Computed values

CoPtNiSi3 [R3m]
functional: PET-OMat-S (machine-learned potential)
unit cell volume (hexagonal axes, Z = 3): 250.0 Å³

CuSn2 [Pnma]
functional: DFT-PBEsol
volume of the conventional unit cell (Z = 4): 250.6 Å³

InGa₃P₂As₂ [R3m]
functional: PET-OMat-S (machine-learned potential)
unit cell volume (hexagonal axes): 569.3 Å³
number of formula units Z: 3
volume per atom: 23.72 Å³

CoNiCuAl3 [P3m1]
functional: MACE-MPA-0 (machine-learned potential)
cell volume: 72.92 Å³
number of formula units Z: 1

ordered In₀.₂Ga₀.₂Al₀.₆As [R3m]
functional: DFT-PBE
cell volume V (hexagonal axes): 740.7 Å³
number of atoms in the cell: 30

orthorhombic MgSiN2 [Pna21]
functional: DFT-r2SCAN
unit cell volume: 169.1 Å³
number of formula units Z: 4

GaSbO₃ [R3̄]
functional: r2SCAN+D4
conventional cell volume (hexagonal axes, 30 atoms): 441.9 Å³

Hf₂ZrN [Cmmm]
functional: r2SCAN+SOC
volume of the conventional unit cell: 141.0 Å³
number of atoms in the cell: 8

LiTlI₂ [I4/mcm]
functional: r2SCAN+rVV10
conventional cell volume: 526.7 Å³
number of formula units Z: 4

Sc₄CNSe₂ [P2/m]
functional: DFT-PBEsol
unit cell volume: 122.7 Å³
number of formula units Z: 1

C₃₂H₂₈Cl₄CuN₆O₂ [P1̄]
functional: r2SCAN+rVV10
unit-cell volume: 768.7 Å³
number of formula units Z: 1

HfTa₂C₃ [Immm]
functional: PET-MAD-S 1.6 (machine-learned potential)
cell volume V: 137.8 Å³
number of formula units Z: 2

SiSn [Fm-3m]
functional: DFT (LDA)
volume of the conventional unit cell: 170.0 Å³
number of atoms in the cell: 8

NaInSTe [Cc]
functional: r2SCAN+SOC
volume of the conventional unit cell (Z = 4): 509.5 Å³

KGdHfO₄ [P4̄2₁m]
functional: DFT-r2SCAN
conventional cell volume (Z = 4): 425.6 Å³
volume per atom: 15.20 Å³

TiVO₄ [Cmmm]
functional: MACE-MPA-0 (machine-learned potential)
cell volume (Z = 2): 127.0 Å³
volume per atom: 10.58 Å³

Sn₃Se [Pmm2]
functional: r2SCAN+rVV10
volume of the unit cell (Z = 1): 109.2 Å³
volume per atom: 27.31 Å³

rock-salt carborundum [Fm3̄m]
functional: DFT-PBEsol
unit-cell volume (Z = 4): 65.68 Å³

NaZnP [P6₃/mmc]
functional: rev-vdW-DF2
unit cell volume (Z = 2): 119.9 Å³
volume per atom: 19.99 Å³

Lu3Ni2PdPb3 [P-62m]
functional: DFT-HSE06
unit-cell volume (Z = 1): 187.0 Å³

Y₅Pt₃ [P6₃/mcm]
functional: DFT-r2SCAN
cell volume (Z = 2): 383.0 Å³

ZrGaSb [P4/nmm]
functional: DFT-r2SCAN
unit cell volume (Z = 2): 130.7 Å³
volume per atom: 21.78 Å³

diopside (calcium magnesium disilicate) [C2/c]
functional: DFT-PBEsol
conventional cell volume: 440.0 Å³
number of formula units Z: 4

MnPd₆Sb [P4/mmm]
functional: DFT-r2SCAN
cell volume V: 124.2 Å³
number of atoms in the cell: 8